Simulation summary

According to HSE06, Mn3Cr3Sb2O16 in Cm has a max abs(m) in Mn atomic spheres of 2.71 μB, a max abs(m) in Cr atomic spheres of 2.41 μB and a max abs(m) in O atomic spheres of 0.25 μB.